Simulation summary

r2SCAN predicts that MoTa₂Zr (Immm, orthorhombic) has a plasma frequency of 5.74 eV, an RMS Fermi velocity of 4.92 ×10⁵ m/s, a ρ·λ of 7.68 ×10⁻¹⁶ Ω m², a lowest free-carrier plasma energy of 4.99 eV, a largest principal plasma frequency of 6.78 eV and a resistivity–mean free path product along the best axis of 5.35 ×10⁻¹⁶ Ω m².
r2SCAN+U+rVV10 gives VMgRbI₆ (C2, monoclinic) a spin splitting between the valence band edges of 0.12 eV and a conduction band edge splitting ΔE_c between spin channels of 1.34 eV.
HSE06 gives N-site Si (Si_N) (6-fold site) in wurtsalt ZrZnN₂ (1 out of 18) a cell parameter a of 3.317 Å, a unit-cell edge length c of 5.288 Å, an average of the 6 shortest interatomic distances from the doping site of 2.514 Å and a relative change in mean atomic volume of 2.903 %.
r2SCAN+rVV10 predicts that AgMg (110) on B-ended ReB₂ (0001) has a separation work of 1.93 J/m^2, a work of adhesion (lesser of the work of separation and twice the metal surface energy) of 1.93 J/m^2, a Young's contact angle of 40 deg and an interfacial distance of 2.13 Å.
r2SCAN+rVV10 predicts that Nb (110) [Im3̄m] on RbBr (100) [Fm3̄m] has a shortest interatomic distance across the interface of 2.80 Å and a potential step due to the interface dipole of 2.91 eV.
r2SCAN gives Cu₃NaTe₂ (R3̄m, rhombohedral) a mean Bader atomic volume of sodium of 10.0 Å^3, a mean Bader atomic volume of copper of 12.8 Å^3 and a mean Bader atomic volume of tellurium of 37.6 Å^3.
r2SCAN shifted to the HSE06 gap gives Rb2Nb3O5Cl7 (C2/c) a static refractive index n(0) of 1.94, an optical dielectric constant of 3.77, a real part of the complex refractive index at 589 nm of 2.02, a zero-frequency electronic birefringence Δn(0) of 0.063, a double refraction for 589 nm light of 0.086 and an Abbe number V_d of 16.
r2SCAN gives CoZr₆As₂ (P6̄2m, hexagonal) a bulk resistivity times mean free path along the axis where the product is largest of 34.4 ×10⁻¹⁶ Ω m².
r2SCAN gives PdAgLiF₅ (C2/c, monoclinic) an electron effective mass along [010] of 6.5 m_e and an effective electron mass at 2° to the a direction of 8.7 m_e.
revTPSS gives Cs₂W₃O₁₂Te (P6₃, hexagonal) a compression modulus of 48 GPa.
at 1064 nm, r2SCAN carried to HSE06's gap by Miller's rule predicts that Zr₃GeO₈ (I4̄2m, tetragonal) has a max. d_SHG (all polarizations parallel, λ = 1064 nm) of 3.41 pm/V, a powder SHG coefficient at 1064 nm of 2.50 pm/V and a squared phase-matched non-linear coefficient over refractive index cubed at 1064 nm of 0.47 pm²/V².
r2SCAN+rVV10 predicts that WTlCsS₄ (P2₁/m, monoclinic) has a Pugh ratio (K/G) of 2.61, a longitudinal sound velocity v_L of 2.41 km/s, a shear wave velocity of 1.22 km/s, an average speed of sound of 1.36 km/s, a Debye temperature θ_D of 130 K and a minimum lattice thermal conductivity of 0.28 W/mK.
r2SCAN+rVV10 gives C₃₂H₂₀CrF₁₀O₄P₂ (P1̄, triclinic) an E_hull of 366 meV atom⁻¹, a cohesive energy of 5.13 eV/atom and a calculated density of 1.70 g/cc.
PBEsol gives Ag₃Sc₂ (I4/mmm, tetragonal) (at 5 gigapascals) a lowest optical phonon frequency at Γ (imaginary shown as negative) of 100.7 1/cm.
r2SCAN+rVV10 gives Ca₂TlNaI₆ (R3, rhombohedral) a formation energy of -1.51 eV/atom.
HSE06+SOC gives hole carriers in ZnCd₅O₆ (C2/m, monoclinic) a max. power factor/τ (T = 300 K) of 65 ×10¹⁰ W/(m K² s), a max. power factor/τ (T = 600 K) of 110 ×10¹⁰ W/(m K² s) and a max. power factor/τ (T = 900 K) of 140 ×10¹⁰ W/(m K² s).
r2SCAN+U gives VNpSr₂O₆ (P2₁/c, monoclinic) a magnetic polarization J of 0.34 T.
r2SCAN predicts that AlNi₉Zr₂ (P4/mmm, tetragonal) has a main component V_zz of the EFG tensor at Zr of 0.46 ×10²¹ V/m², an asymmetry parameter η of the Zr EFG tensor of 0.00, an abs(C_Q) for Zr of 1.95 MHz, a position of the highest-frequency peak in the zirconium NQR spectrum of 0.586 MHz, a main component V_zz of the EFG tensor at Al of -0.26 ×10²¹ V/m² and an asymmetry parameter η of the Al EFG tensor of 0.00.
r2SCAN with HSE06 band edges predicts that N on O's site in AgAlGe2O6 (C2/c) (site 8f at 0.15 0.46 0.47) (remark: further charges may be stable) has a number of unpaired electrons in the 0 charge state of 1 and a number of unpaired electrons in the -1 charge state of 0.00.
r2SCAN+rVV10 predicts that CuRhBa₂ (P6₃/mmc, hexagonal) has a shear modulus of 6.2 GPa, an E-modulus of 17.0 GPa, a Poisson's ratio (μ) of 0.38, a calculated density of 5.30 g/cc, a B of 20.1 GPa and a universal anisotropy of 19.
r2SCAN gives CdSbO₂I (P2₁/m, monoclinic) a main component V_zz of the EFG tensor at I of 22.1 ×10²¹ V/m², an asymmetry parameter η of the I EFG tensor of 0.20, an abs(C_Q) for I of 368 MHz and a position of the highest-frequency peak in the iodine NQR spectrum of 109 MHz.
r2SCAN predicts that MgHf2FeIr2Al2 (P-4m2) has an abs(C_Q) for Al of 0.675 MHz and a position of the highest-frequency peak in the aluminum NQR spectrum of 0.203 MHz.
r2SCAN gives CoNb₂ (I4/mcm, tetragonal) an abs(C_Q) for Co of 7.07 MHz and a position of the highest-frequency peak in the cobalt NQR spectrum of 1.52 MHz.
v2-sregTM predicts that Ge2Sn2STe3 (P4mm) (remark: doubtful) has an extinction coefficient k at 589 nm of 4.505.
r2SCAN+rVV10 with HSE06 band edges gives a Nb₃Au (100) [Pm3̄n]/Na₂S₅ (001) [Pnma] Schottky contact (remark: this method failed a lab check: a barrier's change between two metals on one substrate) a Schottky barrier to the conduction band of 1.94 eV and a Schottky barrier to the valence band of 0.843 eV.
r2SCAN gives Ca2NiRhGa (Imm2) a CIE L* of 77, a CIELAB a* of 0.00, a CIE 1976 b* coordinate of 1 and a CIELAB chroma C* of 1.
r2SCAN+SOC gives hole carriers in KH₂PO₄ (KDP) (P1̄, triclinic) (remark: The holes are so heavy that they may hop rather than move in bands, which the calculation assumes) a Seebeck coefficient S at T = 900 K and doping concentration 1e+18 cm⁻³ of 809 μV/K, a Seebeck coefficient S at T = 900 K and doping concentration 1e+19 cm⁻³ of 610 μV/K, a Seebeck coefficient S at T = 900 K and doping concentration 1e+20 cm⁻³ of 412 μV/K and a Seebeck coefficient S at T = 900 K and doping concentration 1e+21 cm⁻³ of 211 μV/K.
r2SCAN predicts that Al₃Cr₄Ta₂C₃ (C2/c, monoclinic) has a N(E_F) of 0.27 per eV per atom.
HSE06 gives KIBr₆ (P1, triclinic) a calculated min. direct gap of 2.37 eV, a calculated E_gap with SO coupling of 2.23 eV and a calculated direct gap E_g,dir with spin-orbit coupling included of 2.31 eV.
r2SCAN+SOC gives Ti4CN2 (I4/mmm) an average volume per atom of 11.0 Å3/atom.
PBEsol predicts that CuAg (R3̄m, rhombohedral) (+0.75% [0001] uniaxial strain) has an electronic density of states near the Fermi level (within about 0.2 eV) of 0.285 states/eV per atom, a mean Fermi speed of 12.17 10⁵ m/s, an elastic strain energy of 0.482 meV atom⁻¹ and a uniaxial stress (tension positive) of 1.412 GPa.
r2SCAN+rVV10 shifted to the HSE06 gap gives PuMgRbCl₆ (P3̄1c, trigonal) a static refractive index n(0) of 1.60, an optical dielectric constant of 2.55, a real part of the complex refractive index at 589 nm of 1.61, a zero-frequency electronic birefringence Δn(0) of 0.028, a double refraction for 589 nm light of 0.031 and an Abbe number V_d of 55.